## Al4 As1 P2 Sb1 (space group No. 82)
r2SCAN results
cell volume V: 369.1 Å³
number of atoms in the cell: 16
volume per atom: 23.07 Å³